Simulation summary

| Crystal | Space group | Method | Result |
|---|---|---|---|
| TiIrRhPb | #119 | PET-OMat-S (machine-learned potential) | cell volume 133.1 Å³; number of atoms in the cell 8 |
| NaCd(SCN)3 | P63/m | r²SCAN | cell volume 526.2 Å³; number of atoms in the cell 22 |
| MgHgZn3Te5 | #160 | PBEsol | cell volume (hexagonal axes, 30 atoms) 907.8 Å³ |
| AgCuZnSiSe4 | #82 | r²SCAN | cell volume (Z = 2) 362.0 Å³; volume per atom 22.62 Å³ |
| TaRhCu4 | F-43m | PBEsol | cell volume (24 atoms) 298.2 Å³; volume per atom 12.43 Å³ |
| CsLuS2 | P63/mmc | PBEsol | cell volume 213.2 Å³; number of formula units Z 2 |
| Pd3Au | #65 | PBEsol | cell volume (Z = 2) 121.1 Å³ |
| Sn2GeSi3N8 | Pm | PET-MAD-S 1.6+D3(BJ) (machine-learned potential) | cell volume 172.9 Å³; number of formula units Z 1; volume per atom 12.35 Å³ |
| RuNiSi4 | #166 | AM05 | cell volume (hexagonal axes, 18 atoms) 248.5 Å³ |
| Y6Co4NiPd | #139 | HSE06 | cell volume 492.9 Å³; number of atoms in the cell 24 |
| AgMg2GaTe4 | #121 | r²SCAN | cell volume 515.8 Å³; number of formula units Z 2 |
| Al3InAs4 | #215 | PBE | cell volume 199.1 Å³; number of formula units Z 1 |